Simulation summary

[r2SCAN] MoReO6 (P4/mbm): cell volume (Z = 2) = 212.6 Å³, volume per atom = 13.29 Å³
[r2SCAN] B20 PtAl (P213): conventional cell volume = 116.0 Å³, number of atoms in the cell = 8
[MACE-MPA-0 (machine-learned potential)] Al2CoIr (P4/mmm): unit-cell volume = 50.76 Å³, number of atoms in the cell = 4
[GFN1-xTB (tight binding)] Ga4P3Bi (P-43m): volume of the conventional unit cell (Z = 1) = 206.5 Å³